Simulation summary

* ScIn3Al2N6 in Cm, no. 8: DFT-PBEsol unit cell volume (Z = 2) 323.3 Å³, volume per atom 13.47 Å³
* BaMo2O6 in R3m: DFT-r2SCAN unit cell volume (hexagonal axes) 830.5 Å³, number of formula units Z 6, volume per atom 15.38 Å³
* beta-CoAl: DFT-PBEsol unit cell volume 22.44 Å³, number of formula units Z 1
* GeZrO4 in P2_1/m, no. 11: DFT-PBE unit cell volume 143.8 Å³, number of formula units Z 2
* LiYVO4 in P-421m: r2SCAN+U unit cell volume 309.7 Å³, number of atoms in the cell 28
* As2SSe2 in C2/m: rev-vdW-DF2 unit cell volume 460.4 Å³, number of atoms in the cell 20
* Sr2HfZrO6 in Cm, no. 8: r2SCAN+D3(BJ)-ATM unit cell volume 302.2 Å³, number of atoms in the cell 20
* Nb3InN in Pm-3m, no. 221: DFT-PBEsol unit cell volume (5 atoms) 77.90 Å³
* ZrBrClI2 in C2, no. 5: PET-OMat-S+D3(BJ) (machine-learned potential) unit cell volume 703.4 Å³, number of formula units Z 4
* Cu2Al in Cmmm: DFT-HSE06 (remark: doubtful: it relaxed to a cell whose proportions differ from the given one's by over 8%) unit cell volume 152.6 Å³, number of formula units Z 4
* PbTiCl6 in R3, no. 146: vdW-DF2 unit cell volume (hexagonal axes) 670.5 Å³, number of formula units Z 3
* Co2Cu3Ni3 in Pm, no. 6: DFT-PBEsol unit cell volume (Z = 1) 85.75 Å³
* pyrite-type GeN2: SevenNet-l3i5+D3(BJ) (machine-learned potential) unit cell volume 105.3 Å³, number of atoms in the cell 12
* BaPbTi2O6 in P3m1, no. 156: r2SCANh unit cell volume 389.4 Å³, number of formula units Z 3, volume per atom 12.98 Å³
* Ag3Sn in Pm-3m, no. 221: r2SCAN+rVV10 unit cell volume 74.00 Å³, number of atoms in the cell 4
* SnPtO4 in Cmmm, no. 65: r2SCAN+D3(BJ) unit cell volume (12 atoms) 137.0 Å³
* NaPd3Sn2 in P6mm, no. 183: DFT-r2SCAN unit cell volume 122.4 Å³, number of atoms in the cell 6
* Ir2ZnB2 in I4/mmm, no. 139: PET-OMat-S (machine-learned potential) unit cell volume (Z = 2) 113.9 Å³
* La2PtAu in Fm-3m, no. 225: r2SCAN+rVV10 unit cell volume (16 atoms) 401.8 Å³
* BaZnF4 in I-42m, no. 121: DFT-HSE06 unit cell volume (Z = 2) 215.4 Å³
* Ba2Zn2SnAs in P-6m2, no. 187: DFT-r2SCAN unit cell volume 176.6 Å³, number of formula units Z 1
* ScBi2O4Br in P4/mmm, no. 123: PET-MAD-S 1.6 (machine-learned potential) unit cell volume (8 atoms) 131.2 Å³
* NbW in P4/nmm, no. 129: DFT-r2SCAN unit cell volume 67.34 Å³, number of formula units Z 2
* Ga3AlAs4 in P3m1, no. 156: DFT-PBEsol unit cell volume 184.0 Å³, number of formula units Z 1